DFT results

According to LDA (VWN), an Ag dopant on an Au site in L10 AuCu (12.5% Ag-doped) has a density of states within about 0.4 eV of the Fermi energy of 0.292 states/eV per atom.